Computed values

WPt3 in Pm-3m by EAM (force field) → unit-cell volume (4 atoms) 63.50 Å³
Ti4ZrC2Se in P-6m2, no. 187 by DFT (PBEsol) → unit-cell volume (8 atoms) 113.1 Å³, volume per atom 14.14 Å³
cesium metaniobate in P4mm, no. 99 by DFT (r2SCAN) → unit-cell volume 90.37 Å³, number of atoms in the cell 5, volume per atom 18.07 Å³
Co2Pt2Ni3 intermetallic in P-1, no. 2 by MACE-MPA-0 (machine-learned potential) → unit-cell volume 87.44 Å³, number of formula units Z 1
ferrous orthotitanate in Imma, no. 74 by optB86b-vdW → unit-cell volume 296.0 Å³, number of formula units Z 4
NbW2 in Cmmm by DFT (PBEsol) → unit-cell volume 194.2 Å³, number of atoms in the cell 12, volume per atom 16.18 Å³
SrAl6 intermetallic in P4/mmm, no. 123 by DFT (r2SCAN) → unit-cell volume (7 atoms) 154.4 Å³
CoPt2Te4 (cobalt platinum telluride) in P-3m1, no. 164 by r2SCAN+rVV10 → unit-cell volume 168.3 Å³, number of atoms in the cell 7
ScCrW4 in Cm by DFT (r2SCAN) → unit-cell volume (12 atoms) 189.7 Å³, volume per atom 15.80 Å³
TiMoO2(PO4)2 in C2/c by r2SCAN+rVV10 → unit-cell volume 633.4 Å³, number of atoms in the cell 56, volume per atom 11.31 Å³
Ca2MgV2O7 (calcium magnesium vanadium oxide) in Cmc21, no. 36 by PBE+U → unit-cell volume 553.9 Å³, number of atoms in the cell 48, volume per atom 11.54 Å³
ZrCuSn in Pnma by TM → unit-cell volume 219.0 Å³, number of atoms in the cell 12
TaNb2N3 (tantalum niobium nitride) in P-6m2, no. 187 by DFT (r2SCAN) → unit-cell volume (Z = 1) 65.01 Å³, volume per atom 10.83 Å³
SiSnBi in Cm, no. 8 by DFT (r2SCAN) → unit-cell volume (Z = 2) 159.3 Å³, volume per atom 26.56 Å³
dilanthanum triselenide in P21/m, no. 11 by PET-OMat-S (machine-learned potential) → unit-cell volume (Z = 2) 307.3 Å³, volume per atom 30.73 Å³
Nb2PI2 in P-3m1 by r2SCAN+rVV10 → unit-cell volume 126.9 Å³, number of formula units Z 1
RbHg5Br11 (rubidium mercury bromide) in C2/m, no. 12 by r2SCAN+rVV10 → unit-cell volume (34 atoms) 1073 Å³
KB21H18 in P63/m by DFT (r2SCAN) → unit-cell volume 769.6 Å³, number of formula units Z 2
KScV3O5 in Pm by r2SCAN+U → unit-cell volume (20 atoms) 229.4 Å³
CaNi2GeSi in P4/nmm, no. 129 by rVV10 → unit-cell volume 161.9 Å³, number of atoms in the cell 10
BeInAsTe in R3m, no. 160 by r2SCAN+rVV10 → unit-cell volume (hexagonal axes) 1530 Å³, number of atoms in the cell 60
Ruddlesden–Popper Sr4Cr3O10 by r2SCAN+U → unit-cell volume (Z = 2) 405.6 Å³
Na7LiTe4 (sodium lithium telluride) in P-43m, no. 215 by DFT (PBEsol) → unit-cell volume 368.4 Å³, number of formula units Z 1
Sc2AlInN4 (scandium aluminum indium nitride) in Cm, no. 8 by MACE-MPA-0 (machine-learned potential) → unit-cell volume 177.6 Å³, number of atoms in the cell 16